First-principles data

[r2SCAN] triclinic Ba3Si2B6O16 in P-1, #2: electronic part of the relative permittivity (ε_el) = 2.90, ε_ionic = 5.31, optical refractive index = 1.70, birefringence Δn = 0.038, reflectance in the transparent region below the gap = 0.067, electronic contribution to the polarizability = 28.7 Å³ per formula unit